First-principles data

| crystal | space group | system | theory | remark | result | experiment |
|---|---|---|---|---|---|---|
| Sn2Ga4In3 | P-1, #2 | - | r2SCAN | - | reflectance (450 nm) 82 %; reflectance (550 nm) 80 %; reflectance (633 nm) 81 %; reflectance (650 nm) 81 % | - |
| Rh5FeSc4 | P4/mmm, #123 | - | r2SCAN | - | mean Bader charge (Sc) 1.57 e; mean Bader charge (Fe) 0.63 e; mean Bader charge (Rh) -1.38 e | - |
| SrGeIrO6 | P-31c, #163 | - | r2SCAN | - | rms displacement at 298 K (Sr, c) 0.074 Å; rms displacement at 298 K (Sr, perpendicular to c) 0.093 Å; rms displacement at 298 K (Ge, c) 0.081 Å; rms displacement at 298 K (Ge, perpendicular to c) 0.064 Å; rms displacement at 298 K (Ir, c) 0.076 Å; rms displacement at 298 K (Ir, perpendicular to c) 0.058 Å | - |
| LaAl2B28 | P1 | - | r2SCAN | - | elastic constant (C44) 213 GPa; elastic constant (C55) 199 GPa; elastic constant (C66) 213 GPa; elastic constant (C14) -15.4 GPa; elastic constant (C15) -19.1 GPa; elastic constant (C16) 16.9 GPa | - |
| Sr4Ba3O7 | Immm, #71 | substitutional Cl impurity at the O site, site 4j at 0.5 0 0.36 | HSE06 | - | transition level above valence band (+1/0) 3.86 eV; transition level below conduction band (+1/0) 0.00 eV | - |
| AlW2V | P42/mmc, #131 | - | r2SCAN | - | mean Bader charge (V) 0.61 e; mean Bader charge (W) -0.98 e; mean Bader charge (Al) 1.36 e | - |
| Al5Ni3Y2 | Cmc21, #36 | - | r2SCAN | - | mean Bader basin volume (Y) 14.9 Å³; mean Bader basin volume (Ni) 24.9 Å³; mean Bader basin volume (Al) 12.0 Å³ | - |
| ordered Sn0.25Ge0.5Si0.25 | I-42d, #122 | - | phonons at Γ and the response to a field (r²SCAN) | - | static permittivity, as AMSET was given it 16.5; polar phonon's effective energy 18 meV | - |
| Ga2TeS2 | I41md | Ga vacancy | r²SCAN+rVV10 with HSE06 band edges | - | emission width at 300 K (hole capture at charge -2) 0.54 eV | - |
| SnScCsCl6 | P312, #149 | - | r²SCAN+rVV10 | - | formation energy -2.04 eV/atom | - |
| Mn2Al3Si3O14H3 | P21/m, #11 | - | MS2 | - | bulk modulus 144 GPa | - |
| Ag2BeGeS4 | I-4 | Ge on S's site, in the growth that favours it most | r²SCAN with HSE06 band edges | - | formation energy with Fermi level at valence band top (charge +4) 1.49 eV; formation energy with Fermi level at valence band top (charge +3) 1.65 eV; formation energy with Fermi level at valence band top (charge +2) 1.03 eV; formation energy with Fermi level at valence band top (charge +1) 1.42 eV; formation energy with Fermi level at valence band top (charge 0) 2.39 eV; formation energy with Fermi level at valence band top (charge -1) 4.07 eV | - |
| Cu8As | I4/mmm, #139 | - | r²SCAN+rVV10 | - | bulk modulus 158 GPa | - |
| Cd3Zn2TeSe4 | Imm2 | (100) surface | r²SCAN+rVV10 | - | surface ionization energy 5.89 eV | - |
| Mn3TeO6 | R-3 | - | HSE06 | - | calculated least direct gap 2.69 eV; density 5.33 g/cm³; energy above competing phases 15 meV/atom | density = 5.31 g/cm³ (Mg3TeO6 type, X-ray density) |
| Nb2W6Mo3 | C2/m | - | r2SCAN | - | electrons per atom (filled shells, Nb 4d) 4.3; band centre from the Fermi level (filled shells, Nb 4d) -2.31 eV; electrons per atom (filled shells, W 5d) 4.9; band centre from the Fermi level (filled shells, W 5d) -2.92 eV; electrons per atom (filled shells, Mo 4d) 5.2; band centre from the Fermi level (filled shells, Mo 4d) -2.80 eV | - |
| Pt6CrZr | P4/mmm, #123 | - | PBEsol | doubtful | magnetocrystalline anisotropy (positive for an easy axis) 0.027 meV/atom | - |
| NiNbBiSe3 | P21/m, #11 | - | r2SCAN | - | electrons per atom (filled shells, Nb 4d) 4.1; band centre from the Fermi level (filled shells, Nb 4d) -3.23 eV; electrons per atom (filled shells, Se 4p) 4.4; band centre from the Fermi level (filled shells, Se 4p) -3.67 eV | - |
| GaTbRb2Si4O12 | C2/c, #15 | - | r2SCAN | - | electron density of states mass 0.53 m_e; effective density of conduction states at 300 K 9.7e+18 per cm³; distance to the next conduction band 0.71 eV; hole mass 14 m_e; hole density of states mass 10 m_e; effective density of valence states at 300 K 8.1e+20 per cm³ | - |
| Cu3PdSr2As4 | P-4m2, #115 | - | r2SCAN | - | states at the Fermi level 0.41 per eV per atom | - |
| stillwellite-type BaBPO5 | - | n-type conduction | HSE06+SOC | - | highest power factor over relaxation time (300 K) 2.9 ×10¹⁰ W/(m K² s); highest power factor over relaxation time (600 K) 7.9 ×10¹⁰ W/(m K² s); highest power factor over relaxation time (900 K) 13 ×10¹⁰ W/(m K² s) | - |
| GeSi5 | P3m1, #156 | -2.4% uniaxial strain along [11-20] | r2SCAN | - | calculated smallest direct gap 1.065 eV | - |
| Bi3Sc4Se | P4/mmm, #123 | - | r²SCAN+rVV10 | - | shear modulus 40 GPa; Young's modulus 102 GPa | - |
| half-Heusler RuTaSb | - | - | r2SCAN | - | electron Frohlich coupling 0.262; electron polaron binding 9.1 meV; electron polaron mass 0.34 m_e; hole Frohlich coupling 0.376; hole polaron binding 13 meV; hole polaron mass 0.74 m_e | - |
| In6Ba2Ge3 | P-62m, #189 | - | r2SCAN | - | mean Bader basin volume (Ba) 29.1 Å³; mean Bader basin volume (In) 27.5 Å³; mean Bader basin volume (Ge) 29.6 Å³ | - |
| CaZn2P2(0001) (P-3m1)/Si(111) (Fd-3m) interface | - | - | r²SCAN+rVV10 | - | shortest distance across 2.43 Å | - |
| VGa2ZnO6 | C2/c, #15 | - | HSE06 | - | calculated least direct gap 2.94 eV | - |
| TaHf3S7Se | P3m1, #156 | neutral S monovacancy (site 4 of 7), 36-atom cell, from the pure elements | r²SCAN+D3(BJ) | - | formation energy 2.87 eV | - |
| monoclinic CuO | - | temperature: 300 | r²SCAN+U | without scattering by spins | lattice thermal conductivity in its best direction at 300 K by the Boltzmann equation in r2SCAN+U 68.81 W/(m K); mean lattice thermal conductivity with one isotope of each element at 300 K by the Boltzmann equation in r2SCAN+U 55.79 W/(m K); lattice thermal conductivity along a at 300 K by the Boltzmann equation in r2SCAN+U 67.53 W/(m K); lattice thermal conductivity along b at 300 K by the Boltzmann equation in r2SCAN+U 57.92 W/(m K); lattice thermal conductivity along c at 300 K by the Boltzmann equation in r2SCAN+U 36.87 W/(m K) | thermal conductivity = 13.5 W/(m K) (298 K), thermal conductivity = 17.65 W/(m K) (300 K) |
| NbFeNaSe3 | P21/m, #11 | - | r2SCAN | - | energy above hull 21 meV/atom; cohesive energy 4.23 eV/atom; density 5.38 g/cm³ | - |
| VKS2 | C2/c, #15 | - | HSE06 | - | calculated least direct gap 1.96 eV | - |
| Ir3WV | P-1, #2 | - | r2SCAN | - | states at the Fermi level 0.74 per eV per atom | - |